Calculated properties

Mo2GeN (P63/mmc)
functional: r²SCAN
unit-cell volume: 102.6 Å³
number of formula units Z: 2

TaAg2Al3 (P4mm)
functional: HSE06
unit-cell volume: 100.2 Å³
number of formula units Z: 1

In3Se2S2 (Imma)
functional: PBEsol
unit-cell volume: 709.7 Å³
number of formula units Z: 4
volume per atom: 25.35 Å³

Zr2Mo2Se3Te5 (P3m1)
functional: rev-vdW-DF2
unit-cell volume (12 atoms): 307.1 Å³

ZnInGe (P-1)
functional: HSE06
unit-cell volume: 123.1 Å³
number of atoms in the cell: 6

Sc2ZnSb4 (P-4m2)
functional: vdW-DF2
unit-cell volume: 191.7 Å³
number of atoms in the cell: 7

VPt4Se10 (C2/m)
functional: r2SCAN+rVV10
unit-cell volume: 631.7 Å³
number of formula units Z: 2

Li4Mn3Ti5O16 (Cm)
functional: r2SCAN+U
unit-cell volume: 580.2 Å³
number of formula units Z: 2
volume per atom: 10.36 Å³

CsMnAcBr6 (P-31c)
functional: r2SCAN+U+rVV10
unit-cell volume (Z = 2): 742.3 Å³

Sc3Ni4Si4 (Immm)
functional: PBE
unit-cell volume: 315.7 Å³
number of atoms in the cell: 22
volume per atom: 14.35 Å³

NaBeF3 (Pnma)
functional: r2SCAN+rVV10
unit-cell volume: 235.4 Å³
number of atoms in the cell: 20
volume per atom: 11.77 Å³

CsI2F (P4/mmm)
functional: r2SCAN+rVV10
unit-cell volume: 148.4 Å³
number of formula units Z: 1

Y8C2BiAs3 (Amm2)
functional: r²SCAN
unit-cell volume (28 atoms): 676.1 Å³
volume per atom: 24.15 Å³

K3RbSnGeAs4 (P1)
functional: vdW-DF2
unit-cell volume: 360.2 Å³
number of atoms in the cell: 10
volume per atom: 36.02 Å³

Fe(C4H8O2)Cl2·2H2O (P2_1/c)
functional: r2SCAN+rVV10
unit-cell volume (Z = 2): 437.5 Å³

SnPb2SiO8 (C2/m)
functional: PBEsol
unit-cell volume (24 atoms): 285.3 Å³

NbRu3Al2 (P-3m1)
functional: PW91
unit-cell volume (6 atoms): 86.95 Å³

KLiPuCl6 (P-31c)
functional: r2SCAN+U
unit-cell volume: 537.8 Å³
number of atoms in the cell: 18

V2PdAuS4 (P-3m1)
functional: PET-MAD-S 1.6 (machine-learned potential)
unit-cell volume: 131.5 Å³
number of atoms in the cell: 8

BaTaO3 (Pm-3m)
functional: rev-vdW-DF2
unit-cell volume: 68.84 Å³
number of atoms in the cell: 5
volume per atom: 13.77 Å³

ScBi2AlO6 (R3)
functional: PBE
unit-cell volume (hexagonal axes, 30 atoms): 382.6 Å³

Ga2ScInN4 (R3m)
functional: PBEsol
unit-cell volume (hexagonal axes): 256.0 Å³
number of formula units Z: 3

CO (F-43m)
functional: r2SCAN+rVV10
unit-cell volume: 80.94 Å³
number of atoms in the cell: 8

elpasolite Cs2NaFeCl6
functional: AM05
unit-cell volume (Z = 4): 1135 Å³

WFePt2 (Pmmn)
functional: r²SCAN
unit-cell volume (8 atoms): 115.1 Å³

CaHfO3 (R-3)
functional: MS-PBEl
unit-cell volume (hexagonal axes, Z = 6): 413.4 Å³

BaMg6Zn4 (P-6m2)
functional: HSEsol
unit-cell volume: 239.4 Å³
number of atoms in the cell: 11

Nb4GePN2 (P-6m2)
functional: r2SCAN+rVV10
unit-cell volume (8 atoms): 111.4 Å³

SrPo (Fm-3m)
functional: r2SCAN+rVV10
unit-cell volume: 316.0 Å³
number of atoms in the cell: 8

Al4PNSb2 (P-4m2)
functional: r²SCAN
unit-cell volume: 167.7 Å³
number of atoms in the cell: 8

TaMn2AlB4 (Pmmm)
functional: r²SCAN
unit-cell volume: 76.79 Å³
number of formula units Z: 1

Sr2RuH6 (Fm-3m)
functional: PBEsol
unit-cell volume: 425.2 Å³
number of formula units Z: 4
volume per atom: 11.81 Å³